Computed values

mBEEF predicts that MgSn5 (P-6m2) has a volume of the conventional unit cell (6 atoms) of 152.7 Å³. r2SCAN predicts that intermetallic MoRuGa₆ (Cmmm, #65) has a volume of the conventional unit cell of 592.6 Å³ and a number of atoms in the cell of 32. vdW-DF2 predicts that intermetallic LuIn₂Al (P4/mmm, #123) has a volume of the conventional unit cell of 98.87 Å³ and a number of atoms in the cell of 4. SevenNet-l3i5 (machine-learned potential) predicts that tantalum aluminum nitride (TaAlN₂) (P3̄m1, #164) has a volume of the conventional unit cell (Z = 1) of 39.04 Å³. r2SCAN+U gives francium cobalt oxide (FrCoO₂) (Cmcm, #63) a volume of the conventional unit cell of 373.6 Å³ and a number of formula units Z of 4. HSE06 gives Ga₂SbSe₄ (I4/m, #87) a volume of the conventional unit cell of 377.8 Å³ and a number of atoms in the cell of 14. r2SCAN predicts that intermetallic BaAu₆Al₄ (P1, #1) has a volume of the conventional unit cell of 225.1 Å³, a number of formula units Z of 1 and a volume per atom of 20.46 Å³. PBEsol gives MnPdTe2 (P-3m1) a volume of the conventional unit cell (Z = 1) of 84.91 Å³.